Simulation summary

compound	symmetry	functional	centre of the most intense infrared absorption band [cm⁻¹]	integrated intensity of the strongest infrared absorption band [km/mol]	ΣI_IR [km/mol]	wavenumber of the highest-lying longitudinal polar phonon [cm⁻¹]
Ba2VS4	P21/m	r2SCAN+U+rVV10 and HSE06	418	527	2462	489